First-principles data

Crystal, Space group, Functional, States at the Fermi level [per eV per atom]
Ag5ZnGa, P4/mmm, r2SCAN, 0.35
Ru3Sn5Y2, #72, r2SCAN, 0.22
Ce4ON3, Cmmm, r2SCAN, 0.53
GaOSc4Si, #63, r2SCAN, 0.58
SrIr, P63/mmc, r2SCAN+rVV10, 0.73
ZrAu5, P-62m, r2SCAN, 0.64
In2KMg3, #71, r2SCAN, 0.56
RuAuAl2, Cmmm, r2SCAN, 0.32
Co2GeSc2, #15, r2SCAN, 0.39
TaWMo, P3m1, r2SCAN, 0.43
FeScZn, #74, r2SCAN, 0.64
CaPt7Bi2P2, I4/mmm, r2SCAN, 0.44